r2SCAN+rVV10 run on CrSbTe3 (#62) finished: energy above hull = 2 meV/atom, cohesive energy = 3.10 eV/atom, density = 6.32 g/cm³, formation energy with spin-orbit coupling = -0.281 eV/atom
r2SCAN+rVV10 run on Tc3Se4Cl (#2) finished: energy above hull = 0.0 meV/atom, cohesive energy = 4.71 eV/atom, density = 6.12 g/cm³